DFT results

Q: What does HSE06 hybrid DFT give for spinel magnesium orthosilicate?
A: The total magnetic moment is 0.00 μB/formula unit.

Q: What does optB86b-vdW give for spinel V$_{3}$O$_{4}$ (remark: not the ground state)?
A: The total magnetic moment is 1.99 μB/formula unit.

Task: estimate the r²SCANh result for trigonal Ba$_{2}$EuNiTa$_{2}$O$_{9}$ (P$\bar{3}$m1).
Answer: total magnetic moment 5.00 μB/formula unit

Task: estimate the r2SCAN meta-GGA result for monoclinic Ni$_{34}$PdPt$_{4}$AuSnGe$_{38}$B (Cm).
Answer: total magnetic moment 0.00 μB/formula unit

Q: What does r2SCAN meta-GGA give for trigonal Ti$_{3}$TaIn$_{2}$C$_{2}$ (P3m1)?
A: The total magnetic moment is 0.00 μB/formula unit.

Q: What does r²SCAN+rVV10 give for monoclinic Fe$_{3}$Zn$_{3}$As$_{4}$ (Cm)?
A: The total magnetic moment is 0.00 μB/formula unit.

Q: What does r2SCAN meta-GGA give for orthorhombic AgZn$_{2}$AlO$_{4}$ (Pmn2$_{1}$)?
A: The total magnetic moment is 0.00 μB/formula unit.

Q: What does HSE06 hybrid DFT give for Mg3Zn3Y4Mn2 (I4/mmm) (remark: another spin order may be lower)?
A: The total magnetic moment is 7.99 μB/formula unit.

Q: What does DFT (PBE) give for K4NiBi2 (C2221)?
A: The total magnetic moment is 0.00 μB/formula unit.

Task: estimate the r2SCAN meta-GGA result for tetragonal Sc$_{4}$Rh$_{7}$Si$_{6}$ (I4/mmm).
Answer: total magnetic moment 0.00 μB/formula unit

Task: estimate the r²SCAN+rVV10 result for ScVO4 (C2/m).
Answer: total magnetic moment 0.00 μB/formula unit

Q: What does r2SCAN meta-GGA give for monoclinic La$_{2}$Be$_{2}$SiO$_{7}$ (C2/c)?
A: The total magnetic moment is 0.00 μB/formula unit.

Task: estimate the r2SCAN meta-GGA result for monoclinic Ag$_{2}$Ga$_{2}$TeS$_{3}$ (C2).
Answer: total magnetic moment 0.00 μB/formula unit

Task: estimate the vdW-DF-C09 result for tetragonal FeCo$_{2}$Ni (P4/mmm).
Answer: total magnetic moment 6.47 μB/formula unit

Task: estimate the DFT (PBEsol) result for orthorhombic MnCu$_{5}$ (Cmmm).
Answer: total magnetic moment 3.85 μB/formula unit

Task: estimate the DFT (PBE) result for tetragonal sodium cuprate(III) (P4/mmm).
Answer: total magnetic moment 0.7 μB/formula unit

Task: estimate the r2SCAN meta-GGA result for hexagonal Ca$_{2}$RhSi$_{3}$ (P6/mmm).
Answer: total magnetic moment 0.00 μB/formula unit

Q: What does BEEF-vdW give for tetragonal Co$_{2}$PtPdCu$_{2}$ (P$\bar{4}$m2) (remark: another spin order may be lower)?
A: The total magnetic moment is 4.38 μB/formula unit.

Task: estimate the r2SCAN meta-GGA result for tetragonal NbMoZn$_{4}$Ga$_{2}$ (P4/mmm) (remark: the magnetic order is undecided).
Answer: total magnetic moment 0.58 μB/formula unit

Task: estimate the r²SCAN+rVV10 result for rhombohedral Mg$_{3}$Te$_{2}$Se (R$\bar{3}$m).
Answer: total magnetic moment 0.00 μB/formula unit

Q: What does r²SCAN+rVV10 give for tetragonal CuGaSi$_{2}$As$_{4}$ (I$\bar{4}$)?
A: The total magnetic moment is 0.00 μB/formula unit.

Q: What does r²SCAN+U give for monoclinic Li$_{3}$MnF$_{6}$ (C2/m) (remark: the magnetic order is undecided)?
A: The total magnetic moment is 0.00 μB/formula unit.

Task: estimate the r2SCAN meta-GGA result for orthorhombic SrLaOs$_{2}$Ir$_{2}$Si$_{4}$ (C222).
Answer: total magnetic moment 0.00 μB/formula unit

Task: estimate the r²SCAN+U result for tetragonal MgFeF$_{6}$ (P4$_{2}$nm).
Answer: total magnetic moment 0.00 μB/formula unit